DFT (r2SCAN) gives La3N2Cl (P63/mmc) a reflectance (λ = 450 nm) of 15 %, a reflectance (λ = 550 nm) of 9 %, a reflectance (λ = 633 nm) of 39 % and a reflectance (λ = 650 nm) of 44 %.